DFT results

beta-trisilicon tetranitride, B-for-Si substitution complexed with a C-for-Si substitution / r2SCAN meta-GGA / (0/+) donor level above the valence band: 0.03 eV / (-/0) acceptor level above the valence band: 0.93 eV / (2-/-) double acceptor level above the valence band: 3.67 eV / (3-/2-) triple acceptor level above the valence band: 4.23 eV
B3 V1 in R-3m / r2SCAN+D3(BJ) / E_form: -0.54 eV atom⁻¹
Ir5 Sc1 Y4 in P4/mmm / r2SCAN meta-GGA / σ_abs/V for a small spherical nanoparticle in water at λ = 400–700 nm: 24 μm²/μm³ / σ_abs/V for a small spherical nanoparticle in water at λ = 700–1350 nm: 4.2 μm²/μm³
NaPb2NpBr8 in P2/m / r2SCAN+rVV10 / energy above the convex hull: 59 meV atom⁻¹ / E_coh: 3.43 eV atom⁻¹ / crystal density: 5.24 g cm⁻³ / ΔE_f with SOC: -1.350 eV atom⁻¹